DFT results

r²SCAN predicts that Pd6In2SnSb (Pmm2) has a cell volume (10 atoms) of 188.8 Å³ and a volume per atom of 18.88 Å³. MACE-MPA-0 (machine-learned potential) gives ordered SnS0.5Se0.5 (Pmn21) a volume of the unit cell (8 atoms) of 219.1 Å³. GGA-PBE gives hexagonal tungsten carbide (P-6m2) a volume of the conventional unit cell (Z = 1) of 21.04 Å³. GGA-PBEsol predicts that magnesium germanium nitride (P3m1) has a volume of the conventional unit cell of 48.45 Å³ and a number of atoms in the cell of 4.